Computed values

At the r2SCAN+rVV10, without spin-orbit coupling, at 300 K level, MgCd2Se2S (Cmc2_1) shows a DOS effective mass of electrons mde of 0.18 m_0 and a hole density-of-states effective mass of 1.67 m_0.

According to r2SCAN, without spin-orbit coupling, at 300 K, GeSi7 (P-43m) has a DOS effective mass of electrons mde of 0.34 m_0 and a hole density-of-states effective mass of 1.15 m_0.

At the r2SCAN+rVV10 level, orthorhombic HoMnO3 shows a DOS effective mass of electrons mde of 2.94 m_0, a hole density-of-states effective mass of 4.01 m_0, a smallest vertical gap to the next band up among states near the conduction band edge of 0.41 eV, an effective electron mass mn* in the direction of lowest mass of 0.60 m_0, a largest principal value of the conduction-band effective mass tensor of 7.10 m_0 and an absolute CBM offset between spin channels of 0.00 eV.

At the r2SCAN level, ZnBeO2 (Pna21) shows a DOS effective mass of electrons mde of 0.39 m_0, a hole density-of-states effective mass of 3.04 m_0, a smallest vertical gap to the next band up among states near the conduction band edge of 3.37 eV, an effective electron mass mn* in the direction of lowest mass of 0.38 m_0, a largest principal value of the conduction-band effective mass tensor of 0.43 m_0 and an absolute CBM offset between spin channels of 0.00 eV.

According to r2SCAN+rVV10, CdZnInOF5 (P2_1/c) has a DOS effective mass of electrons mde of 0.38 m_0, a hole density-of-states effective mass of 8.83 m_0, a smallest vertical gap to the next band up among states near the conduction band edge of 0.82 eV, an effective electron mass mn* in the direction of lowest mass of 0.37 m_0, a largest principal value of the conduction-band effective mass tensor of 0.39 m_0 and an absolute CBM offset between spin channels of 0.00 eV.